Calculated properties

Y₂CoSi (P2₁/m) by r2SCAN meta-GGA → volume of the conventional unit cell (8 atoms) 172.4 Å³, volume per atom 21.55 Å³
TaFe₃ (Fm3̄m) by DFT (PBE) → volume of the conventional unit cell 204.8 Å³, number of atoms in the cell 16, volume per atom 12.80 Å³